| formula | symmetry | system | method | result |
|---|---|---|---|---|
| GeCl3 | R-3 | P = 4 GPa | mBEEF | median optical transition energy E_med 9.429 eV |
| AuS2Cl | C2221 | uniaxially strained by +1% along [100] | r²SCAN+D3(BJ) | median optical transition energy E_med 2.464 eV; energy difference ΔE with respect to the unstrained lattice 0.799 meV atom⁻¹; stress along the uniaxial loading direction (positive for tension) 1.123 GPa |
| gurimite (Ba3V2O8) | - | uniaxially strained by +0.5% along [1-100] | PBEsol | median optical transition energy E_med 7.424 eV; energy difference ΔE with respect to the unstrained lattice 0.057 meV atom⁻¹; stress along the uniaxial loading direction (positive for tension) 0.386 GPa |
| ordered AlP0.4As0.6 | I-4m2 | - | r2SCAN | median optical transition energy E_med 5.055 eV |
| LiCuAg2Cl4 | I-42m | - | r2SCAN | median optical transition energy E_med 8.654 eV; ΔH_mix relative to LiAg3Cl4 (I-42m) and LiCu3Cl4 (I-42m) 3.712 meV atom⁻¹ |
| Ag2SiSSe2 | Cmc21 | - | HSE06 | median optical transition energy E_med 6.233 eV |
| CaHF | P-43m | - | PBEsol | median optical transition energy E_med 8.459 eV; ΔE vs. F-43m order -6.704 meV atom⁻¹ |
| HgCN2 | P21/c | (001) plane strained biaxially by -1% | r²SCAN+rVV10 | median optical transition energy E_med 6.577 eV |
| ordered Mg0.5Cd0.5Te | Amm2 | - | r2SCAN | median optical transition energy E_med 5.073 eV |
| Rb2SnH5F | I4mm | uniaxially strained by +0.75% along [100] | r2SCAN | median optical transition energy E_med 8.060 eV; energy difference ΔE with respect to the unstrained lattice 0.026 meV atom⁻¹; stress along the uniaxial loading direction (positive for tension) 0.156 GPa |
| SrBi2O6 | P-31m | - | PBEsol | median optical transition energy E_med 6.807 eV |
| CuAgZnZrSe4 | C2 | - | SG4 | median optical transition energy E_med 3.497 eV; ΔH_mix relative to Cu2ZnZrSe4 (Fmm2) and Ag2ZnZrSe4 (Fmm2) -1.303 meV atom⁻¹ |
| AlSCl | R3m | -0.8% uniaxial strain along [11-20] | r²SCAN+D3(BJ) | median optical transition energy E_med 8.538 eV; energy difference ΔE with respect to the unstrained lattice 0.452 meV atom⁻¹; stress along the uniaxial loading direction (positive for tension) -0.714 GPa |